crystal; space group; method; result
ZrSb; #194; r2SCAN meta-GGA; r2SCAN resistivity of a square wire of width 8 nm at 300 K 32.0 μΩ-cm
AlRhMgLi; #216; r2SCAN meta-GGA; r2SCAN resistivity of a square wire of width 8 nm at 300 K 20.3 μΩ-cm
ordered Ta0.5Nb0.5Tc; #225; r2SCAN meta-GGA; r2SCAN resistivity of a square wire of width 8 nm at 300 K 21.3 μΩ-cm
MgHf; P4/nmm; r2SCAN meta-GGA; r2SCAN resistivity of a square wire of width 8 nm at 300 K 30.3 μΩ-cm
PbNbS2; P63/mmc; r2SCAN meta-GGA; r2SCAN resistivity of a square wire of width 8 nm at 300 K 25.0 μΩ-cm
γ-TiH; P42/mmc; r2SCAN meta-GGA; r2SCAN resistivity of a square wire of width 8 nm at 300 K 22.2 μΩ-cm
Al2PdLi; #225; r2SCAN meta-GGA; r2SCAN resistivity of a square wire of width 8 nm at 300 K 15.2 μΩ-cm
Pd2Li3; #166; r2SCAN meta-GGA; r2SCAN resistivity of a square wire of width 8 nm at 300 K 16.5 μΩ-cm
PdTe (palladium monotelluride); #160; r2SCAN meta-GGA; r2SCAN resistivity of a square wire of width 8 nm at 300 K 26.3 μΩ-cm
GaRhV6; #200; r2SCAN meta-GGA; r2SCAN resistivity of a square wire of width 8 nm at 300 K 111.3 μΩ-cm
Al4NiLaGe2; #166; r2SCAN meta-GGA; r2SCAN resistivity of a square wire of width 8 nm at 300 K 41.7 μΩ-cm
Al6TiSc; #123; r2SCAN meta-GGA; "r2SCAN resistivity of a square wire of width 8 nm at 300 K 21.6 μΩ-cm; electronic thermal conductivity at 300 K 67 W/m-K"
HfCu2Si2; I4/mmm; r2SCAN meta-GGA; r2SCAN resistivity of a square wire of width 8 nm at 300 K 54.6 μΩ-cm
Be3Nb2B; #187; r2SCAN meta-GGA; r2SCAN resistivity of a square wire of width 8 nm at 300 K 23.6 μΩ-cm
ThLaP2; #166; r2SCAN meta-GGA; r2SCAN resistivity of a square wire of width 8 nm at 300 K 40.9 μΩ-cm
Cd3Au; #221; r2SCAN meta-GGA; r2SCAN resistivity of a square wire of width 8 nm at 300 K 19.0 μΩ-cm
Ir2CsAs2; #139; r2SCAN meta-GGA; r2SCAN resistivity of a square wire of width 8 nm at 300 K 43.0 μΩ-cm
Au2BaH; #44; r2SCAN meta-GGA; r2SCAN resistivity of a square wire of width 8 nm at 300 K 34.1 μΩ-cm
rock-salt lanthanum monotelluride; #225; r2SCAN meta-GGA; r2SCAN resistivity of a square wire of width 8 nm at 300 K 42.5 μΩ-cm
Ti5ON4; R-3m; r2SCAN meta-GGA; r2SCAN resistivity of a square wire of width 8 nm at 300 K 51.9 μΩ-cm
Sc3N2S; #194; r2SCAN meta-GGA; "r2SCAN resistivity of a square wire of width 8 nm at 300 K 22.9 μΩ-cm; density × phonon-limited electrical resistivity at 300 K 71.8 μΩ cm g/cm³"
Zr2S; #194; r2SCAN meta-GGA; r2SCAN resistivity of a square wire of width 8 nm at 300 K 58.2 μΩ-cm
MoNbTiB2; #26; r2SCAN meta-GGA; r2SCAN resistivity of a square wire of width 8 nm at 300 K 20.7 μΩ-cm
Ir2CaSi2; #139; r2SCAN meta-GGA; r2SCAN resistivity of a square wire of width 8 nm at 300 K 24.8 μΩ-cm
PbCd2K2As; #99; r2SCAN meta-GGA; r2SCAN resistivity of a square wire of width 8 nm at 300 K 29.1 μΩ-cm
PaGe; #225; r2SCAN meta-GGA; r2SCAN resistivity of a square wire of width 8 nm at 300 K 25.5 μΩ-cm
ZnBeSc2; #225; r2SCAN meta-GGA; r2SCAN resistivity of a square wire of width 8 nm at 300 K 34.6 μΩ-cm
Ir2BaB2; #139; r2SCAN meta-GGA; r2SCAN resistivity of a square wire of width 8 nm at 300 K 43.3 μΩ-cm
AuBaGe3; #107; r2SCAN meta-GGA; r2SCAN resistivity of a square wire of width 8 nm at 300 K 29.0 μΩ-cm
AuPt; #129; r2SCAN meta-GGA; r2SCAN resistivity of a square wire of width 8 nm at 300 K 18.9 μΩ-cm
Be2ZrH; #187; r2SCAN meta-GGA; r2SCAN resistivity of a square wire of width 8 nm at 300 K 13.5 μΩ-cm
ThSbTe; #139; r2SCAN meta-GGA; r2SCAN resistivity of a square wire of width 8 nm at 300 K 47.2 μΩ-cm